First-principles data

HSE predicts that hexagonal Au3Ag3Sn2 in P-6m2 has a unit cell volume (8 atoms) of 152.3 Å³.

GGA-PBEsol gives trigonal Ta2NbSi2C5 in P3m1 a unit cell volume of 124.2 Å³ and a number of formula units Z of 1.